Simulation summary

Formula  Symmetry  Case  Theory  Remark  Result
PbZrO3/BaZrO3 interface on PbZrO3(001)  -  -  a dielectric-dependent hybrid + SOC  this method failed a lab check: barrier for electrons  barrier height for electrons going from PbZrO3 to BaZrO3 0.748 eV
ordered Hf0.5Zr0.5STe  Cm, #8  (100) biaxial strain, ε = +1%  HSE06+D3(BJ)  -  calculated min. direct gap 0.701 eV; total energy per atom referenced to zero strain 1.779 meV atom⁻¹; average in-plane normal stress (+ tensile, − compressive) 1.191 GPa
K2Cu2CrTe4 (potassium copper chromium telluride)  C2/m, #12  -  r2SCAN+rVV10  -  atomic volume 26.6 A^3/atom
Ba2Rh3IrSb4 (barium rhodium iridium antimonide)  P-4m2, #115  -  r2SCAN meta-GGA  -  density 9.05 g/cm3